Simulation summary

[optB88-vdW] InAgCa2 (space group #123): cell volume = 107.1 Å³, number of formula units Z = 1
[rev-vdW-DF2] PtTe2 (space group P-3m1): cell volume (3 atoms) = 75.24 Å³
[BEEF-vdW] Co2WY2 (space group #71): volume of the conventional unit cell (10 atoms) = 189.2 Å³, volume per atom = 18.92 Å³
[PBEsol+D3(BJ)] Cs2LaBiS4 (space group P2/m): unit-cell volume (8 atoms) = 235.3 Å³, volume per atom = 29.42 Å³